Simulation summary

With hybrid DFT (HSE06), we obtain for BaGeAs2O8 (space group #12) (biaxially strained by +1% in the (001) plane, cell otherwise fixed) a calculated energy band gap of 5.0 eV.
With DFT-PBEsol, we obtain for Ta3C2As (space group #194) a density of states N(E) averaged over approximately EF ± 0.4 eV of 0.426 states/eV per atom, a Voigt–Reuss–Hill shear modulus of 146.7 GPa, a polycrystalline Young's modulus (Hill) of 370.4 GPa, a c11 of 418.0 GPa, a c12 of 125.6 GPa and a c13 of 212.6 GPa.
With DFT (r2SCAN), we obtain for LaUS3 (space group Pnma) a DOS at EF of 0.16 per eV per atom.
With DFT (r2SCAN), we obtain for Zr3CoN (space group #63) a bulk elastic modulus of 159 GPa.